1. O6 W1 Y2 (#19), zirconium replacing yttrium, 4a site (0.02, 0.1, 0.47), most favorable growth conditions for the defect: r2SCAN with HSE06 band edges (remark: further charges may be stable) formation energy with Fermi level in mid gap -0.79 eV
2. tetragonal chalcocite (Cu2S), native sulfur interstitial, at the defect's most favorable μ limit: r2SCAN with HSE06 band edges formation energy with Fermi level in mid gap 2.01 eV
3. cuprite Cu2O, sulfur replacing oxygen, at the defect's most favorable μ limit: r2SCAN with HSE06 band edges formation energy with Fermi level in mid gap 0.99 eV
4. tetragonal perovskite SrHfO3, fluorine replacing oxygen, lattice site 8h, frac. coords 0.2 0.7 0, in the growth limit where the defect forms most readily: r2SCAN with HSE06 band edges (remark: further charges may be stable; The perfect crystal gains by a distortion that a defect or a carrier set off in another calculation, so it is probably unstable at 0 K, and these numbers are for the undistorted form) formation energy with Fermi level in mid gap -1.10 eV